Simulation summary

1. Cd₃BeSe₄ (P4̄3m), V_Se defect: r²SCAN+rVV10 with HSE06 band edges zero phonon line (hole capture at charge +1) 1.22 eV, relaxation energy (hole capture at charge +1) 1.20 eV, mean phonon energy (hole capture at charge +1) 10 meV, lower bound on the Huang Rhys factor (hole capture at charge +1) 122.2, classical barrier to nonradiative capture (hole capture at charge +1) 0.00 eV
2. BaAu (Pnma), Zn_Au defect, 1 in 16: GGA-PBEsol density of states within about 0.4 eV of the Fermi level 0.658 states/eV per atom
3. ordered Hg₀.₅Zn₀.₅Se (P3m1): GGA-PBEsol elastic constant C44 16.28 GPa, Poisson's ratio (Hill average) 0.350, longitudinal speed of sound in a polycrystal 3.416 km/s, transverse speed of sound in a polycrystal 1.639 km/s, elastic Debye temperature 186.4 K
4. CoNi₂AuN (P4/mmm): r²SCAN+SOC orbital moments (spins along c, Co) 0.073 μB, orbital moments (spins along c, Ni) 0.047 μB, orbital moments (spins along c, N) -0.002 μB, orbital moments (spins along a, Ni) 0.027 μB
5. HfZr5Pd6 (C2/m): r²SCAN field gradient Vzz (Hf) -6.69 ×10²¹ V/m², field gradient's asymmetry (Hf) 0.80, quadrupole coupling size (Hf) 545 MHz, highest NQR line (Hf) 109 MHz
6. Fe₂SiP (Pmc2₁): r²SCAN nearest neighbours (Fe–P) 2.22 Å, nearest neighbours (Fe–Si) 2.30 Å
7. Ag₂HgGeSe₃Te (Cm), at 1 GPa: PET-OMAD-S+D3(BJ) (machine-learned potential) lowest optical phonon at the zone centre (negative if imaginary) 19.14 cm⁻¹
8. RbScHBP₂O₉ (P1̄): r²SCAN nearest neighbours (H–O) 0.97 Å, nearest neighbours (B–O) 1.45 Å, nearest neighbours (P–O) 1.51 Å, nearest neighbours (Sc–O) 2.06 Å, nearest neighbours (Rb–O) 2.89 Å
9. wurtzite beryllium oxide (P6₃mc), -0.75% uniaxial strain along [0001]: HSE06+BSE binding energy of the lowest direct exciton 0.663 eV, energy of the lowest bright exciton 8.894 eV, refractive index at 589 nm with excitons 1.791 [observed: unstrained BeO (hexagonal, P63mc): refractive index 1.72 (at 589 nm); unstrained BeO (wurtzite, P63mc): exciton binding energy 175 meV]
10. NaTlReBr₆ (P3̄1c): r²SCAN+rVV10 nearest neighbours (Re–Br) 2.52 Å, nearest neighbours (Na–Br) 2.92 Å, nearest neighbours (Tl–Br) 3.22 Å
11. K₂AsP₂ (Fmmm): r²SCAN+SOC valence spin splitting 0.00 meV, valence spin splitting coefficient α 0.00 eV Å, conduction spin splitting 0.00 meV, conduction spin splitting coefficient α 0.00 eV Å
12. NiSi(212)/Si(001) interface with Ga substituted for Si, 1.69×10¹⁴ per cm²: HSE (remark: the contact is strongly strained; this method puts another site lower; an idealized interface; the same calculation in r2SCAN failed its lab check) segregation energy (from the interior of Si) -1.21 eV, segregation energy (from the interior of NiSi) -0.26 eV, partition energy (inside NiSi less inside Si) -0.94 eV
13. C₁₄H₂₈N₄O₁₈S₂V₂ (P1̄): r²SCAN+rVV10 mean Bader charge (N) -1.13 e, mean Bader charge (H) 0.21 e, mean Bader charge (V) 2.11 e, mean Bader charge (C) 0.65 e, mean Bader charge (O) -1.26 e, mean Bader charge (S) 4.06 e
14. Pd₄AuTe (Cmmm): r²SCAN energy of formation -0.17 eV per atom
15. Sr₂NiSbO₆ (I4/m): r²SCAN+U net moment 0.10 μB per atom
16. SrGe₂Te₃ (P3̄m1): rev-vdW-DF2 elastic Debye temperature 246.2 K
17. Sr₄SnS₅ (I4): r²SCAN refractive indices for light polarised (across c) 2.300, refractive indices for light polarised (along c) 2.382
18. Be₂Sn₂As₃P (C2): r²SCAN energy above hull 3 meV/atom, cohesive energy 3.52 eV/atom, density 4.91 g/cm³, formation energy with spin-orbit coupling -0.259 eV/atom
19. Fe₂KSe₂ (I4/mmm): PET-OMat-S (machine-learned potential) energy of formation -0.47 eV per atom
20. Sc₂Te₃ (scandium(III) telluride) (Fddd), at 300 K: r²SCAN+rVV10 lattice thermal conductivity (a) 3.4 W/(m K), lattice thermal conductivity (b) 3.7 W/(m K), lattice thermal conductivity (c) 3.4 W/(m K)
21. ErZn₃ (Pnma): r²SCAN shear modulus 47.0 GPa, Young's modulus 119 GPa, Poisson ratio 0.27, density 8.60 g/cm³, hydrostatic bulk modulus 84.9 GPa, universal anisotropy index 0.40
22. YCo₂NiGa₄ (R3̄m): r²SCAN+SOC orbital moments (spins along a, Y) 0.000 μB, orbital moments (spins along a, Co) 0.064 μB
23. BaZnCr2O8 (R-3), neutral Zn-on-Cr antisite, 36-atom cell: DD-r²SCANH calculated widest gap near the Fermi level 4.288 eV, calculated gap between filled and empty levels 4.288 eV, net spin moment of the cell 4 μB, largest spin moment on one atom 0.967 μB
24. cubic CsF(100) covered by tetragonal Ba₂ZrO₄(001): r²SCAN+rVV10 work of separation 0.804 J/m², shortest distance across 2.71 Å, interface dipole 0.729 eV
25. Ca₂MnTaO₆ (P1̄): r²SCAN+U mean Bader basin volume (Ca) 11.4 Å³, mean Bader basin volume (Mn) 7.9 Å³, mean Bader basin volume (Ta) 8.8 Å³, mean Bader basin volume (O) 12.9 Å³
26. C9H15GdO12 (Cc), C 1s core level: HSE binding energy from the valence band top 283.21 eV
27. K₂CaSnS₄ (P2/m): r²SCAN energy of formation -1.40 eV per atom
28. Y₂NiCu₃Ge₄ (P4̄m2): r²SCAN nearest neighbours (Cu–Ge) 2.36 Å, nearest neighbours (Ni–Ge) 2.40 Å, nearest neighbours (Y–Ge) 3.11 Å
29. Ba₂PaIrO₆ (Fm3̄m): r²SCAN+SOC r2SCAN gap with the coupling 1.43 eV
30. rhombohedral InBO₃(101̄4) covered by orthorhombic Fe₃Al₂Si₄(010): r²SCAN+rVV10 shortest distance across 1.80 Å, interface dipole -0.98 eV
31. BaGa2O4 (Cmc21): r²SCAN strongest Raman line 484 cm-1, strongest Raman line percent of area 13, strongest Raman line efficiency 28 ×10⁻⁹ per cm per sr, total Raman efficiency 210 ×10⁻⁹ per cm per sr, mean electronic permittivity 3.29
32. NaLa2TaS6 (R3): MACE-MPA-0+D3(BJ) (machine-learned potential) elastic constant C44 16.51 GPa, highest zone-centre vibration of the computed cell 366.4 cm⁻¹, Poisson's ratio (Hill average) 0.353, longitudinal speed of sound in a polycrystal 3.610 km/s, transverse speed of sound in a polycrystal 1.721 km/s, elastic Debye temperature 199.0 K